Simulation summary

When tetragonal Ga1 Mg1 [I41/a] is calculated with DFT (r2SCAN), the unscreened Drude plasma frequency ħω_p is 4.98 eV, the lowest principal unscreened plasma frequency is 4.02 eV, the lowest-energy plasmon is 13.37 eV, the plasmonic quality factor −ε_1/ε_2 at 633 nm is 0.32, the solar absorptance at zero transmittance is 28 % and the luminous transmittance of a 10 nm thick film is 9 %.

When YAu8Ga2 [C2/m] is calculated with DFT (r2SCAN), the unscreened Drude plasma frequency ħω_p is 4.98 eV, the lowest principal unscreened plasma frequency is 3.72 eV, the lowest-energy plasmon is 11.36 eV, the plasmonic quality factor −ε_1/ε_2 at 633 nm is 0.60, the solar absorptance at zero transmittance is 32 % and the luminous transmittance of a 10 nm thick film is 22 %.

When tetragonal Ge2 Ir1 Pd1 Sr1 [P4/nmm] is calculated with DFT (r2SCAN), the unscreened Drude plasma frequency ħω_p is 4.27 eV, the lowest principal unscreened plasma frequency is 2.98 eV, the lowest-energy plasmon is 14.84 eV, the plasmonic quality factor −ε_1/ε_2 at 633 nm is 1.0, the solar absorptance at zero transmittance is 35 % and the luminous transmittance of a 10 nm thick film is 41 %.

When cubic Ag1 Au2 Y1 [Fm-3m] is calculated with DFT (r2SCAN), the unscreened Drude plasma frequency ħω_p is 6.39 eV, the lowest-energy plasmon is 7.35 eV, the plasmonic quality factor −ε_1/ε_2 at 633 nm is 2.1, the solar absorptance at zero transmittance is 25 %, the luminous transmittance of a 10 nm thick film is 48 % and the average interband ε₂ between 800 and 2500 nm is 38.